Calculated properties

When hexagonal NbPt (P63/mmc) is calculated with r²SCAN, the unit cell volume (4 atoms) is 75.89 Å³. We ran GGA-PBEsol on orthorhombic Ta2Ni2GeSi (Pmc21) and found that its unit cell volume is 161.8 Å³, its number of formula units Z is 2 and its volume per atom is 13.48 Å³. We ran MACE-MPA-0 (machine-learned potential) on Mg4Ta2O9 (P-3) (remark: doubtful) and found that its unit cell volume (Z = 2) is 347.9 Å³. We ran HSE on trigonal Rh3As2 (P-3m1) and found that its unit cell volume (5 atoms) is 76.46 Å³. When tetragonal Au4Cu (I4/mmm) is calculated with HSE12, the unit cell volume (Z = 2) is 164.6 Å³. We ran GGA-PBEsol on triclinic Ag2SnSiTe4 (P1) and found that its unit cell volume is 477.7 Å³ and its number of atoms in the cell is 16. When trigonal In6NP3Sb2 (P3m1) is calculated with r²SCAN, the unit cell volume (Z = 1) is 321.9 Å³ and the volume per atom is 26.83 Å³. When tetragonal ThNTe (P4/nmm) is calculated with GGA-PBEsol, the unit cell volume (Z = 2) is 137.9 Å³. We ran r2SCAN+rVV10 on CaRuIn (Pnma) and found that its unit cell volume is 259.1 Å³ and its number of formula units Z is 4. When monoclinic C5Cl2BrI2N (P21/c) is calculated with HSE06+D3(BJ), the unit cell volume (44 atoms) is 963.5 Å³. We ran GGA-PBEsol on trigonal Hf4CN2S2 (P-3m1) and found that its unit cell volume (Z = 1) is 130.0 Å³ and its volume per atom is 14.45 Å³. When La2Rh4PtBi3 (P-4m2) is calculated with N12, the unit cell volume (10 atoms) is 216.8 Å³. We ran r²SCAN on cubic LiInPtSn (F-43m) and found that its unit cell volume (16 atoms) is 290.0 Å³. When monoclinic Cd6SeS5 (Cm) is calculated with GGA-PBEsol, the unit cell volume (Z = 2) is 605.7 Å³ and the volume per atom is 25.24 Å³. We ran LDA on zinc-blende cadmium sulfide and found that its unit cell volume (8 atoms) is 193.4 Å³. We ran HSEsol on tetragonal Sr2MgO2I2 (I4/mmm) and found that its unit cell volume is 326.8 Å³, its number of formula units Z is 2 and its volume per atom is 23.34 Å³. We ran PET-OMat-S (machine-learned potential) on tetragonal Fe3Mn2 (I4/mmm) and found that its unit cell volume is 112.6 Å³ and its number of atoms in the cell is 10. We ran EAM (force field) on tetragonal Al2Co (P4/mmm) (remark: doubtful: the cell's symmetry or starting geometry may have kept it from a lower structure) and found that its unit cell volume (3 atoms) is 50.71 Å³. We ran r2SCAN+rVV10 on tetragonal FrBrCl (I4/mmm) and found that its unit cell volume (Z = 4) is 499.4 Å³. We ran GGA-PBEsol on orthorhombic SrCa3Zn2P4 (Amm2) and found that its unit cell volume is 518.9 Å³ and its number of atoms in the cell is 20. We ran GGA-PBEsol on tetragonal K2NaInF6 (I4/m) and found that its unit cell volume (Z = 2) is 311.9 Å³. We ran PET-OMat-S (machine-learned potential) on tetragonal PdGaIn4 (P4/mmm) and found that its unit cell volume (6 atoms) is 145.8 Å³. We ran GGA-PBEsol on monoclinic Ta5Pt (C2/m) and found that its unit cell volume is 205.8 Å³, its number of atoms in the cell is 12 and its volume per atom is 17.15 Å³. We ran PBE0 on CaBi2 (Cmcm) and found that its unit cell volume (Z = 4) is 371.5 Å³. When orthorhombic Cu2GeMoO6 (Ima2) is calculated with r²SCAN, the unit cell volume (Z = 8) is 1054 Å³ and the volume per atom is 13.18 Å³. When rhombohedral W4SeS7 (R3m) is calculated with PBE+D3(BJ), the unit cell volume (hexagonal axes) is 637.5 Å³ and the number of formula units Z is 3. When tetragonal cobalt dioxide (CoO2) (I-42d) is calculated with r2SCAN+U, the unit cell volume is 228.4 Å³ and the number of formula units Z is 4. When Ca3IrSn3 (C2/m) is calculated with r²SCAN, the unit cell volume is 747.9 Å³, the number of formula units Z is 4 and the volume per atom is 26.71 Å³. We ran r²SCAN on orthorhombic Mn5Ga6 (Immm) (remark: doubtful) and found that its unit cell volume is 320.6 Å³ and its number of formula units Z is 2. When SnZnSeTe (Pm) is calculated with GGA-PBEsol, the unit cell volume (Z = 1) is 112.0 Å³. We ran SevenNet-0 (machine-learned potential) on Ca2TaCo4Si3 (P-4m2) and found that its unit cell volume (10 atoms) is 157.0 Å³. We ran r²SCAN on monoclinic Hf2N2Po (C2/c) and found that its unit cell volume (20 atoms) is 383.6 Å³ and its volume per atom is 19.18 Å³.